Computed values

Task: estimate the r2SCAN result for BaZn$_2$O$_3$ [Immm].
Answer: unit cell volume (12 atoms) 159.7 Å³ and volume per atom 13.31 Å³

Task: estimate the SevenNet-l3i5 (machine-learned potential) result for YNiAuZn [R3m].
Answer: cell volume V (hexagonal axes, Z = 3) 223.5 Å³